DFT results

HSE06 + spin-orbit coupling predicts that free carriers (electrons) in MgSb2Se4 in C2/m has a highest power factor over relaxation time (with a coefficient of at least 100 microvolt per K, 300 K) of 2.9 ×10¹⁰ W/(m K² s) and a highest power factor over relaxation time (with a coefficient of at least 100 microvolt per K, 600 K) of 13 ×10¹⁰ W/(m K² s).